Calculated properties

W2CSi (P-6m2) by DFT (PBEsol) -> lowest optical phonon at the zone centre (negative if imaginary) 145.0 cm⁻¹, resistivity from phonons at 300 K (in the basal plane) 25.42 μΩ cm, resistivity from phonons at 300 K (along c) 11.64 μΩ cm, electron-phonon coupling constant λ 0.310, electrons' mean free path at 300 K 8.769 nm
TiCuAl2 (P3m1) by PET-MAD-S 1.6 (machine-learned potential) -> lowest optical phonon at the zone centre (negative if imaginary) 88.40 cm⁻¹
fluorite-type AuGa2 by CHGNet 0.3.0 (machine-learned potential) -> lowest optical phonon at the zone centre (negative if imaginary) 70.33 cm⁻¹
ZrVN2 (Pmmn) by PET-OMat-S (machine-learned potential) -> lowest optical phonon at the zone centre (negative if imaginary) 176.9 cm⁻¹
TiTaGe2 (P4/mmm) by r2SCAN meta-GGA -> lowest optical phonon at the zone centre (negative if imaginary) 71.40 cm⁻¹, resistivity from phonons at 300 K (in the basal plane) 47.51 μΩ cm, resistivity from phonons at 300 K (along c) 40.48 μΩ cm, electron-phonon coupling constant λ 0.638, electrons' mean free path at 300 K 2.977 nm
AlB2N2P (P3m1) by DFT (PBE) -> lowest optical phonon at the zone centre (negative if imaginary) 164.5 cm⁻¹
BaAlGeH (P3m1), pressurized to 2 GPa by PET-MAD-S 1.6 (machine-learned potential) -> lowest optical phonon at the zone centre (negative if imaginary) 118.7 cm⁻¹
orthorhombic Mo2C, pressurized to 7.5 GPa by CHGNet 0.3.0 (machine-learned potential) -> lowest optical phonon at the zone centre (negative if imaginary) 83.28 cm⁻¹
zinc blende ZnO, +2.4% biaxial strain parallel to (001), zero out-of-plane strain by PET-OMat-S+D3(BJ) (machine-learned potential) -> lowest optical phonon at the zone centre (negative if imaginary) 336.3 cm⁻¹
Zn2PBr (R3m), +2% biaxial strain in the (0001) plane, other dimensions held by PET-MAD-S 1.6+D3(BJ) (machine-learned potential) -> lowest optical phonon at the zone centre (negative if imaginary) 57.24 cm⁻¹
ZrMoN2 (P-6m2) by SevenNet-l3i5 (machine-learned potential) -> lowest optical phonon at the zone centre (negative if imaginary) 152.4 cm⁻¹
ordered Hf0.5Zr0.25Ti0.25N (P4mm) by DFT (PBEsol) -> lowest optical phonon at the zone centre (negative if imaginary) 114.9 cm⁻¹, resistivity from phonons at 300 K (in the basal plane) 19.93 μΩ cm, resistivity from phonons at 300 K (along c) 20.46 μΩ cm, electron-phonon coupling constant λ 0.939, electrons' mean free path at 300 K 4.004 nm